{"formula": "Cu14AlSi", "sg": "Amm2, no. 38", "xc": "DFT-r2SCAN", "closest Cu–Cu contact distance [Å]": 2.51, "nearest-neighbour bond length d(Cu–Si) [Å]": 2.52, "nearest-neighbour bond length d(Cu–Al) [Å]": 2.53}
{"formula": "K2NaCdF6", "sg": "P2_1/c, no. 14", "xc": "DFT-r2SCAN", "nearest-neighbour bond length d(Cd–F) [Å]": 2.12, "nearest-neighbour bond length d(Na–F) [Å]": 2.23, "nearest-neighbour bond length d(K–F) [Å]": 2.68}
{"formula": "Na6CrCl8", "sg": "I4/mmm, no. 139", "xc": "r²SCAN+U", "nearest-neighbour bond length d(Cr–Cl) [Å]": 2.44, "nearest-neighbour bond length d(Na–Cl) [Å]": 2.78}
{"formula": "Na2Ba2BiSb", "sg": "P-6m2, no. 187", "xc": "r²SCAN+rVV10", "nearest-neighbour bond length d(Na–Bi) [Å]": 3.06, "nearest-neighbour bond length d(Na–Sb) [Å]": 3.06, "nearest-neighbour bond length d(Ba–Sb) [Å]": 3.74}
{"formula": "Ca5Ir2Bi", "sg": "I4/mcm, no. 140", "xc": "DFT-r2SCAN", "closest Ir–Ir contact distance [Å]": 2.57, "nearest-neighbour bond length d(Ca–Ir) [Å]": 2.95, "nearest-neighbour bond length d(Ca–Bi) [Å]": 3.38}
{"formula": "HfTiAs", "sg": "Pnma, no. 62", "xc": "DFT-r2SCAN", "nearest-neighbour bond length d(Ti–As) [Å]": 2.58, "nearest-neighbour bond length d(Hf–As) [Å]": 2.75}
{"formula": "Ti2NbRh5", "sg": "Pbam, no. 55", "xc": "DFT-r2SCAN", "nearest-neighbour bond length d(Nb–Rh) [Å]": 2.57, "nearest-neighbour bond length d(Ti–Rh) [Å]": 2.58}
{"formula": "NaBa4B10O18BrF2", "sg": "P21/c", "xc": "DFT-r2SCAN", "nearest-neighbour bond length d(B–O) [Å]": 1.35, "nearest-neighbour bond length d(Na–F) [Å]": 2.26, "nearest-neighbour bond length d(Ba–F) [Å]": 2.61, "nearest-neighbour bond length d(Ba–O) [Å]": 2.66, "nearest-neighbour bond length d(Ba–Br) [Å]": 3.33}